- TaH in Cccm: PBEsol unit cell volume (Z = 4) 80.41 Å³
- Rb$_{5}$AuBi$_{2}$ in R$\bar{3}$m: r2SCAN+rVV10 unit cell volume (hexagonal axes) 999.1 Å³, number of formula units Z 3, volume per atom 41.63 Å³
- BaZn$_{3}$P$_{3}$ in Pm$\bar{3}$n: r2SCAN unit cell volume (Z = 2) 299.7 Å³
- Cs$_{2}$ThCl$_{4}$IBr in Cm: PBEsol unit cell volume (18 atoms) 658.1 Å³, volume per atom 36.56 Å³
- Y$_{3}$Ir$_{2}$Ge$_{2}$ in Pbcm: r2SCAN unit cell volume 586.6 Å³, number of formula units Z 4, volume per atom 20.95 Å³
- α-Li$_{3}$N: r2SCAN unit cell volume 43.52 Å³, number of atoms in the cell 4, volume per atom 10.88 Å³
- zinc-blende ZnS in F-43m: PW91 unit cell volume (Z = 4) 161.4 Å³
- Y5Ni10Cu2 in Imm2: PBEsol unit cell volume 520.2 Å³, number of formula units Z 2
- CdIn$_{4}$Se$_{7}$ in C2/c: PBEsol unit cell volume 1432 Å³, number of formula units Z 4, volume per atom 29.82 Å³
- GaSi$_{2}$ in C2/c: r2SCAN unit cell volume 2909 Å³, number of atoms in the cell 144
- NiAl$_{2}$Si$_{2}$ in Immm: r2SCAN unit cell volume (10 atoms) 153.9 Å³
- AgCrS$_{2}$ in R3m: PET-OMat-S (machine-learned potential) unit cell volume (hexagonal axes, 12 atoms) 222.1 Å³, volume per atom 18.50 Å³
- K$_{2}$CdTe$_{2}$ in Ibam: r2SCAN+SOC unit cell volume (20 atoms) 771.0 Å³
- Mg$_{4}$LaZn$_{3}$ in P4/mmm: r2SCAN unit cell volume (8 atoms) 179.5 Å³
- Cs$_{2}$AgF$_{4}$ in Cmce: HSE06 unit cell volume 620.5 Å³, number of formula units Z 4
- GdYAl$_{4}$ in F$\bar{4}$3m: PET-OMat-S (machine-learned potential) unit cell volume (Z = 4) 492.1 Å³
- CaMn3Al9 in C2/m: r2SCAN unit cell volume 416.8 Å³, number of atoms in the cell 26, volume per atom 16.03 Å³
- ThBi in P4/nmm: optB86b-vdW unit cell volume 133.2 Å³, number of formula units Z 2
- TiFeRu4Sn2 in I41/amd: r2SCAN+rVV10 unit cell volume (32 atoms) 476.5 Å³
- SmY$_{2}$CrCo in Pnnm: PBE unit cell volume 483.8 Å³, number of atoms in the cell 20
- B2 ScCu in Pm-3m: r2SCAN unit cell volume 33.90 Å³, number of atoms in the cell 2
- NdB$_{4}$ in P4/mbm: r2SCAN-L unit cell volume (20 atoms) 215.6 Å³
- HgMn$_{3}$Te$_{4}$ in I$\bar{4}$2m: r2SCAN+rVV10 unit cell volume 507.7 Å³, number of formula units Z 2, volume per atom 31.73 Å³
- KAmGeS4 in P21: r2SCAN+rVV10 unit cell volume 357.4 Å³, number of formula units Z 2